First-principles data

- W2Ni5Pt [Fmmm, no. 69], small pair separation: HSE (remark: doubtful: it includes the strain energy of another functional's geometry) interaction energy of the pair (negative for attraction) 0.298 eV